GGA-PBEsol predicts that NiCo2Ge2 (Pmma) has a cell volume of 121.4 Å³ and a number of atoms in the cell of 10.